{"compound": "ordered AlP0.5Sb0.5", "space_group": "P3m1", "method": "MACE-MPA-0 (machine-learned potential)", "lowest optical phonon at the zone centre (negative if imaginary) [cm⁻¹]": 85.05}
{"compound": "B2 LuAu", "system": "+3% (001) biaxial strain, out-of-plane dimension fixed", "method": "PBE+D3(BJ)", "lowest optical phonon at the zone centre (negative if imaginary) [cm⁻¹]": 76.63}
{"compound": "ordered WSe0.5Te1.5", "system": "freestanding sheet, uniaxial ΔL/L_0 = +1.5% along the in-plane direction orthogonal to a shortest lattice vector", "method": "PET-OMat-S (machine-learned potential)", "lowest optical phonon at the zone centre (negative if imaginary) [cm⁻¹]": 70.60}
{"compound": "Ir3Sn2S2", "space_group": "R-3m", "method": "SevenNet-l3i5 (machine-learned potential)", "lowest optical phonon at the zone centre (negative if imaginary) [cm⁻¹]": -53.29}